Computed values

Calculations on Ag3Sn (Pm-3m) with r2SCAN meta-GGA yield a mean Fermi velocity of 12.17 10⁵ m/s, a Drude plasma energy (mean over directions) of 8.091 eV and a resistivity times mean free path, ρλ (mean over directions) of 9.559 10⁻¹⁶ Ω m².
Calculations on CaCuOS (Pmmm) (under an applied pressure of 15 GPa) with DFT (PBE) yield a volume of 14.2 Å³ per atom.
With r2SCAN meta-GGA, we obtain for niobium oxyphosphate (P-1) (non-spin-polarized) a formation energy of -2.65 eV per atom.
With r²SCAN+rVV10, we obtain for Ca₂YAgSe₄ (Cmmm) a static dielectric constant of 19.7.
With DFT (PBEsol), we obtain for LiMoO₃ (R3c) a density of 4.90 g/cm³ and a states at Fermi level of 0.28 per eV per atom.
Calculations on Sc₂GaN₃ (Immm) with PBEsol on HSE06 bands + SOC yield an electron mobility at 300 K (mean over directions) of 298.6 cm²/(V s) and a hole mobility at 300 K (mean over directions) of 133.3 cm²/(V s).
Experimentally, SiC (phase not stated) at ambient pressure has a bulk modulus of 221.14 GPa (ceramic, 298 K, hot-pressed). Calculations on 2H-SiC (P63mc) (at 5 GPa) with DFT (PBEsol) yield a bulk modulus of 242 GPa.
Experimentally, bulk HfO2 (monoclinic, P21/c) has a band gap of 5.8 eV. Calculations on the m-hafnium oxide(001) surface (5.2 Å thick film) with HSEsol (remark: doubtful: the cells may differ in a second way, such as a distortion that only some of them made, so their differences needn't come from the stated change) yield a computed band gap of 5.82 eV.